Crystal  Theory  Remark  Result
Ge<sub>20</sub>Sb<sub>26</sub>Se<sub>5</sub>S<sub>49</sub> glass (at.%)  r2SCAN+rVV10  a learned potential made the glass  mean Born charge (Ge) 2.46 e; mean Born charge (S) -1.90 e; mean Born charge (Sb) 2.00 e; mean Born charge (Se) -1.67 e
amorphous Sn58In24Mg18 oxide  r2SCAN+rVV10  a learned potential made the glass  mean Born charge (In) 3.29 e; mean Born charge (Mg) 2.14 e; mean Born charge (O) -2.06 e; mean Born charge (Sn) 4.03 e